Simulation summary

Compound & Method & Valence-band offset (PbHfO$_{3}$ minus BaHf$_{0.75}$Ge$_{0.25}$O$_{3}$) [eV] & Calculated band gap of PbHfO$_{3}$ [eV] & Calculated band gap of BaHf$_{0.75}$Ge$_{0.25}$O$_{3}$ [eV] \\
\hline
PbHfO3/BaHf0.75Ge0.25O3 on PbHfO3(001) & a dielectric-dependent hybrid + SOC & 1.088 & 3.484 & 5.854 \\